First-principles data

| formula | space group | functional | result |
|---|---|---|---|
| tetragonal BaSr2In2O6 | I4/mmm | r²SCAN | magnitude of the Sr quadrupole coupling constant 67.6 MHz; highest Sr NQR frequency 11.3 MHz; main component V_zz of the EFG tensor at In 4.08 ×10²¹ V/m²; asymmetry parameter of the electric field gradient at In 0.00; magnitude of the In quadrupole coupling constant 76.2 MHz; highest In NQR frequency 12.7 MHz |
| tetragonal Hf2ZnSb3 | P-4m2 | r²SCAN | magnitude of the Zn quadrupole coupling constant 3.04 MHz; highest Zn NQR frequency 0.911 MHz |
| Ti2I5Br | Amm2 | r²SCAN+U+rVV10 | magnitude of the Br quadrupole coupling constant 125 MHz; highest Br NQR frequency 63.5 MHz |
| BaHo2ZnO5 | Pnma | r²SCAN | magnitude of the Zn quadrupole coupling constant 13.8 MHz; highest Zn NQR frequency 4.12 MHz |